DFT results

Crystal; Symmetry; Theory; Result
monoclinic LiZn2GaO4; Pc, #7; DFT-r2SCAN; "calculated density 5.02 g/cc; E_hull (compound itself excluded from the hull) 2 meV per atom; cohesive energy (E_coh) 4.27 eV/atom"
orthorhombic CsNaAu2Te2; Ibam, #72; DFT-HSE06; calculated electronic band gap 2.40 eV
tetragonal Sc2TcAl; P4/mmm, #123; DFT-r2SCAN; E_form -0.35 eV/atom
Tl4BaV2O8; R-3m; r2SCAN+rVV10; cell volume per atom 18.1 Å3/atom